Calculated properties

1. C13H18N2OS [Cc, No. 9]: r2SCAN+rVV10 second-order elastic constant C44 5.7 GPa, second-order elastic constant C55 4.6 GPa, second-order elastic constant C66 2.7 GPa, second-order elastic constant C15 -1.3 GPa, second-order elastic constant C25 2.0 GPa, second-order elastic constant C35 3.6 GPa
2. AgIn5S4Se4 [P-42m, No. 111]: r2SCAN and r2SCAN+rVV10 high-frequency dielectric constant ε_∞ 6.58, ionic permittivity 3.89, n 2.56, birefringence 0.019, optical reflectivity at photon energies below E_g 0.193, electronic polarizability volume 58.1 Å³ per formula unit